DFT results

r²SCAN run on tetragonal BiSnPt6 in P4/mmm finished: 5d-projected local density of states at the Fermi level per eV per platinum atom = 0.34, 5s-projected local density of states at the Fermi level per eV per tin atom = 0.025, 5p-projected local density of states at the Fermi level per eV per tin atom = 0.27, 6s-projected local density of states at the Fermi level per eV per bismuth atom = 0.14, 6p-projected local density of states at the Fermi level per eV per bismuth atom = 0.49